Computed values

With r2SCAN meta-GGA, we obtain for K2Mo2O7 (potassium dimolybdate) in P-1 a ρ_calc of 3.61 g/cc, a signed distance to the hull of all other phases (positive above) of -20 meV per atom and a cohesion energy of 5.24 eV atom⁻¹.
With r2SCAN meta-GGA, we obtain for Mg2AgGaSe2S2 in Fmm2 a calculated bandgap of 2.25 eV.
With HSE06 + SOC, we obtain for electrons in PdSiSe3 in C2/m a maximum power factor divided by relaxation time at 300 K of 7.1 ×10¹⁰ W/(m K² s), a maximum power factor divided by relaxation time at 600 K of 22 ×10¹⁰ W/(m K² s) and a maximum power factor divided by relaxation time at 900 K of 38 ×10¹⁰ W/(m K² s).
Calculations on MgGa2GeN4 in I-42m (for T = 600 K) with r2SCAN meta-GGA yield a median heat-carrier MFP of 120 nm, a median phonon group velocity (heat-carrying modes) of 4.5 km s⁻¹ and a median heat-carrier lifetime of 25 ps.